First-principles data

## La₂Ir₄SbAs₃ [P4̄m2]
r2SCAN results
bulk modulus B_0: 156 GPa

## Ta₆Si₅ [Ibam]
r2SCAN results
bulk modulus B_0: 217 GPa